Simulation summary

Cr<sub>8</sub>Nb<sub>3</sub>W (space group P3m1); DFT (r2SCAN); calculated band gap: 0.0 eV
ZnAl<sub>2</sub>O<sub>4</sub> (111) on an AlGa<sub>3</sub>N<sub>4</sub> (010) [wurtzite (11-20)] substrate; r²SCAN+rVV10; shortest interfacial contact distance: 1.78 Å
AsBNi<sub>3</sub> (space group C2/m); DFT (r2SCAN); DOS(E<sub>F</sub>): 0.36 per eV per atom
PdSnTe<sub>3</sub> (space group C2/m); r²SCAN+rVV10; elastic tensor component C<sub>11</sub>: 31.3 GPa; elastic tensor component C<sub>12</sub>: 11.9 GPa; elastic tensor component C<sub>13</sub>: 13.5 GPa; elastic tensor component C<sub>22</sub>: 97.0 GPa; elastic tensor component C<sub>23</sub>: 19.8 GPa; elastic tensor component C<sub>33</sub>: 33.3 GPa
Y2CoPtAl4 (space group Amm2); DFT (r2SCAN); worst-axis resistivity scaling figure of merit ρ<sub>0</sub> × λ: 24.5 ×10⁻¹⁶ Ω m²
O<sub>11</sub>P<sub>2</sub>W<sub>2</sub> (space group Pnma), Cl-on-O substitution, site 4c at 0.49 0.25 0.11, in the growth that favours it most; r²SCAN with HSE06 band edges (remark: further charges may be stable); formation energy ΔE<sub>f</sub> with the Fermi level at the center of the bandgap: -0.88 eV
ErPd2Si (space group Pnma); DFT (r2SCAN); shear modulus: 54.8 GPa; elastic modulus (E): 146 GPa; negative ratio of transverse to axial strain: 0.33; crystal density: 9.88 g/cc; inverse volume compressibility: 141 GPa; A<sub>U</sub>: 0.17
AcLi<sub>2</sub>NaP<sub>2</sub> (space group P-3m1), -4.5% biaxial strain in the (0001) plane; DFT (r2SCAN); softest optical mode frequency at q = 0 (negative if unstable): 108.0 cm⁻¹; average high-frequency dielectric constant: 8.891; long-wavelength index of refraction (isotropic average): 2.982
cubic GaN (110) on a PbSe (110) substrate; r²SCAN+rVV10; interfacial work of separation: 1.26 J m-2; shortest interfacial contact distance: 2.43 Å; interface dipole potential step ΔV: 0.62 eV
HfNbRu<sub>2</sub> (space group P4/mmm); DFT (r2SCAN); shortest Nb–Ru bond length: 2.76 Å; shortest Hf–Ru bond length: 2.77 Å
TiVC2 (space group R-3m); DFT (r2SCAN); number of 3d electrons per titanium atom in filled states: 2.8; number of 3d electrons per vanadium atom in filled states: 3.7; centroid of the occupied V 3d PDOS (E<sub>F</sub> = 0): -3.62 eV; number of 2p electrons per carbon atom in filled states: 3.3; centroid of the occupied C 2p PDOS (E<sub>F</sub> = 0): -3.98 eV
Ca<sub>0.5</sub>Pb<sub>0.5</sub>Zr<sub>0.75</sub>Ti<sub>0.25</sub>O<sub>3</sub>/Pb<sub>0.5</sub>Ba<sub>0.5</sub>SnO<sub>3</sub> interface on PbHf<sub>0.75</sub>Sn<sub>0.25</sub>O<sub>3</sub>(001); a dielectric-dependent hybrid + SOC; valence-band offset (Ca0.5Pb0.5Zr0.75Ti0.25O3 minus Pb0.5Ba0.5SnO3): 1.078 eV; calculated band gap E<sub>g</sub> of Ca<sub>0.5</sub>Pb<sub>0.5</sub>Zr<sub>0.75</sub>Ti<sub>0.25</sub>O<sub>3</sub>: 3.234 eV; calculated band gap E<sub>g</sub> of Pb0.5Ba0.5SnO3: 3.025 eV
La<sub>4</sub>MgNi (space group F-43m); DFT (r2SCAN); magnitude of e²qQ/h at the Ni site: 27.1 MHz; maximum nickel nuclear quadrupole resonance (NQR) frequency: 13.5 MHz
AgAlGaZn<sub>2</sub> (space group P2<sub>1</sub>/m); DFT (r2SCAN); ratio of absorption cross-section to particle volume for a small sphere suspended in water at wavelengths of 400 to 700 nm: 8.2 μm²/μm³; ratio of absorption cross-section to particle volume for a small sphere suspended in water at wavelengths of 700 to 1350 nm: 3.0 μm²/μm³
Ir<sub>3</sub>La<sub>3</sub>Sb<sub>4</sub> (space group I-43d); DFT (r2SCAN); reflectance dip wavelength: 610 nm; reflectance at the dip: 33 %
GaSeZr (space group I4/mmm); hybrid DFT (HSE06); calculated band gap: 0.0 eV
BaPt<sub>3</sub> (space group R-3m); DFT (r2SCAN); real part ε<sub>1</sub> of the complex permittivity for 633 nm light: -3.9; ε<sub>2</sub> at 633 nm: 9.1
Cu<sub>3</sub>Hf (space group Fm-3m); DFT (r2SCAN); shear modulus: 28 GPa; elastic modulus (E): 80 GPa
C<sub>2</sub>Hf<sub>3</sub>O (space group C2/m); DFT (r2SCAN); reflectance dip wavelength: 410 nm; reflectance at the dip: 23 %
RuTa<sub>4</sub> (space group I4/m); DFT (r2SCAN); number of 5d electrons per tantalum atom in filled states: 4.0; centroid of the occupied Ta 5d PDOS (E<sub>F</sub> = 0): -2.25 eV; number of 4d electrons per ruthenium atom in filled states: 7.2; centroid of the occupied Ru 4d PDOS (E<sub>F</sub> = 0): -3.13 eV
Mn<sub>2</sub>Ni<sub>5</sub>Zn<sub>2</sub> (space group C2/m); DFT (r2SCAN); DOS(E<sub>F</sub>): 0.40 per eV per atom
LiMgPd2In2 (space group P-3m1); DFT (r2SCAN); worst-axis resistivity scaling figure of merit ρ<sub>0</sub> × λ: 13.5 ×10⁻¹⁶ Ω m²
Eu4Cd2TlPb (space group P4/mmm); DFT (r2SCAN); worst-axis resistivity scaling figure of merit ρ<sub>0</sub> × λ: 36.7 ×10⁻¹⁶ Ω m²
InAs (110) on an InGaSb<sub>2</sub> (100) [zincblende (110)] substrate; r²SCAN+rVV10; interfacial work of separation: 1.27 J m-2; shortest interfacial contact distance: 2.48 Å; interface dipole potential step ΔV: 0.0267 eV